formula & symmetry & functional & hull distance [meV per atom] & cohesion energy [eV atom⁻¹] & N(E_F) [per eV per atom] & band value of the electronic specific heat coefficient [mJ/(mol K²)] & density [g cm⁻³] \\
\hline
NbFeNi4 & F-43m & DFT-r2SCAN & 97 & 5.08 & 1.23 & 17.40 & 8.89 \\